We ran RPBE on CsCl-type HfRu and found that its unit cell volume is 34.88 Å³, its number of formula units Z is 1 and its volume per atom is 17.44 Å³.

When CrNi3Cu2Al4 (P4/mmm) is calculated with r2SCAN meta-GGA, the unit cell volume (10 atoms) is 122.7 Å³.

We ran r2SCAN meta-GGA on KMn₂FeS₄ (No. 13) and found that its unit cell volume is 412.3 Å³, its number of formula units Z is 2 and its volume per atom is 25.77 Å³.

We ran r2SCAN+rVV10 on ZnSnSbP (I212121) and found that its unit cell volume is 423.4 Å³ and its number of atoms in the cell is 16.

We ran PET-MAD-S 1.6 (machine-learned potential) on Ca₃Ag₂ (No. 164) and found that its unit cell volume is 148.4 Å³ and its number of atoms in the cell is 5.

When NaAgTc₂O₈ (No. 164) is calculated with r2SCAN meta-GGA, the unit cell volume (12 atoms) is 200.6 Å³.

We ran r2SCAN meta-GGA on Ti₄Ni₃ (No. 148) and found that its unit cell volume (hexagonal axes, Z = 6) is 580.0 Å³.

We ran r2SCAN+U on SmCo(SeO3)2Cl (P-1) and found that its unit cell volume (Z = 4) is 679.8 Å³.

We ran r2SCAN+SOC on TaV₃Si₂C₂ (No. 156) and found that its unit cell volume is 94.79 Å³, its number of atoms in the cell is 8 and its volume per atom is 11.85 Å³.

When In3Al3PN5 (P3m1) is calculated with DFT (PBEsol), the unit cell volume is 169.6 Å³ and the number of formula units Z is 1.

When Al4PAs3 (P-4m2) is calculated with PET-MAD-S 1.6+D3(BJ) (machine-learned potential), the unit cell volume is 175.8 Å³ and the number of formula units Z is 1.

When ZrSc2Ir6Co3 (C2/m) is calculated with PET-OMat-S (machine-learned potential), the unit cell volume is 350.0 Å³ and the number of formula units Z is 2.